Calculated properties

Sc₂ZrAlC [P4/mmm, no. 123] | r²SCAN+SOC | volume of the unit cell (Z = 1): 90.99 Å³